PET-OMat-S (machine-learned potential) predicts that Fe2Ni (P-3m1) has a unit cell volume (Z = 1) of 34.17 Å³.